crystal & symmetry & method & energy above hull [meV/atom] & cohesive energy [eV/atom] & density [g/cm³] \\
\hline
Cs2AlP3O10 & P2_1/c & r2SCAN meta-GGA & 0.0 & 5.35 & 3.46 \\
Cs2Sr2(CO3)3 & I2_13 & r2SCAN meta-GGA & 2 & 5.58 & 4.05 \\